DFT results

GaIr2Sr2Si (space group P4mm) (keeping the Sr2Ir2GaGe lattice) was studied in GGA-PBEsol, where its resistivity times mean free path, ρλ (along c) equals 19.20 10⁻¹⁶ Ω m².
Within r²SCAN, Cd5Pt (space group P-62m) (keeping the PtAg5 lattice) is found to have a resistivity times mean free path, ρλ (along c) of 9.660 10⁻¹⁶ Ω m².
Within GGA-PBEsol, Au2Ag2Sr (space group I4/mmm) is found to have a resistivity times mean free path, ρλ (along c) of 9.805 10⁻¹⁶ Ω m².
Within r²SCAN, GaZnPt2Sr (space group I-4m2) is found to have a resistivity times mean free path, ρλ (along c) of 15.16 10⁻¹⁶ Ω m².
ZnPd2MgLa (space group I-4m2) (keeping the SrMgPd2Zn lattice) was studied in r²SCAN, where its resistivity times mean free path, ρλ (along c) equals 16.57 10⁻¹⁶ Ω m².
Within r²SCAN, InRu3Si2 (space group P4/mmm) is found to have a resistivity times mean free path, ρλ (along c) of 17.11 10⁻¹⁶ Ω m².
Zn2GaLa2Ge (space group P-6m2) was studied in r²SCAN, where its resistivity times mean free path, ρλ (along c) equals 40.50 10⁻¹⁶ Ω m².
AlNi2Nb (space group P4/mmm) was studied in r²SCAN, where its resistivity times mean free path, ρλ (along c) equals 12.31 10⁻¹⁶ Ω m².
Within r²SCAN, PdMoTa4 (space group P4/mmm) is found to have a resistivity times mean free path, ρλ (along c) of 11.82 10⁻¹⁶ Ω m².
Al2Pt2La (space group I4/mmm) was studied in GGA-PBEsol, where its resistivity times mean free path, ρλ (along c) equals 17.96 10⁻¹⁶ Ω m², its Poisson's ratio (Hill average) equals 0.411, its longitudinal speed of sound in a polycrystal equals 3.969 km/s, its transverse speed of sound in a polycrystal equals 1.539 km/s and its elastic Debye temperature equals 193.7 K.
TaLaSi (space group P4/nmm) was studied in GGA-PBEsol, where its resistivity times mean free path, ρλ (along c) equals 35.76 10⁻¹⁶ Ω m² and its Poisson's ratio (Hill average) equals 0.361.
W4Ru (space group I4/mmm) (on the lattice of W4Ag) was studied in r²SCAN, where its resistivity times mean free path, ρλ (along c) equals 7.655 10⁻¹⁶ Ω m².